r²SCAN gives Ca2RhPt2 [#71] a Vzz(Ca) of -2.54 ×10²¹ V/m², an asymmetry parameter η of the Ca EFG tensor of 0.23, a Ca quadrupolar coupling magnitude of 2.51 MHz, a frequency of the uppermost Ca NQR line of 0.534 MHz and a Vzz(Rh) of 3.30 ×10²¹ V/m². r²SCAN gives Ca2VO4Br [#57] a Vzz(V) of 4.35 ×10²¹ V/m², an asymmetry parameter η of the V EFG tensor of 0.04, a V quadrupolar coupling magnitude of 5.47 MHz, a frequency of the uppermost V NQR line of 1.17 MHz, a Vzz(Br) of -6.56 ×10²¹ V/m² and an asymmetry parameter η of the Br EFG tensor of 0.91. r2SCAN+rVV10 predicts that RbSrInBr6 [#163] has a Vzz(Rb) of -0.099 ×10²¹ V/m², an asymmetry parameter η of the Rb EFG tensor of 0.00, a Rb quadrupolar coupling magnitude of 0.321 MHz, a frequency of the uppermost Rb NQR line of 0.160 MHz, a Vzz(Sr) of 2.35 ×10²¹ V/m² and an asymmetry parameter η of the Sr EFG tensor of 0.00. r2SCAN+rVV10 gives C8H9CuN5O3S [P-1] a Vzz(Cu) of -6.98 ×10²¹ V/m², an asymmetry parameter η of the Cu EFG tensor of 0.34, a Cu quadrupolar coupling magnitude of 37.2 MHz, a frequency of the uppermost Cu NQR line of 18.9 MHz, a Vzz(S) of 18.5 ×10²¹ V/m² and an asymmetry parameter η of the S EFG tensor of 0.15. r²SCAN predicts that RbNaMoO4 [#11] has a Vzz(Rb) of -5.29 ×10²¹ V/m², an asymmetry parameter η of the Rb EFG tensor of 0.34, a Rb quadrupolar coupling magnitude of 17.1 MHz, a frequency of the uppermost Rb NQR line of 8.71 MHz, a Vzz(Na) of 0.48 ×10²¹ V/m² and an asymmetry parameter η of the Na EFG tensor of 0.49. r²SCAN predicts that RhIrPt6 [#123] has a Vzz(Rh) of -0.70 ×10²¹ V/m² and an asymmetry parameter η of the Rh EFG tensor of 0.00. r²SCAN predicts that YRu2Zn20 [Fd-3m] has a Vzz(Y) of 0.00 ×10²¹ V/m², a Vzz(Ru) of -8.37 ×10²¹ V/m², an asymmetry parameter η of the Ru EFG tensor of 0.00, a Ru quadrupolar coupling magnitude of 93.1 MHz and a frequency of the uppermost Ru NQR line of 27.9 MHz. r²SCAN predicts that MgGa2Sn2 [#127] has a Vzz(Mg) of 1.08 ×10²¹ V/m², an asymmetry parameter η of the Mg EFG tensor of 0.00, a Mg quadrupolar coupling magnitude of 5.19 MHz, a frequency of the uppermost Mg NQR line of 1.56 MHz, a Vzz(Ga) of -3.63 ×10²¹ V/m² and an asymmetry parameter η of the Ga EFG tensor of 0.64.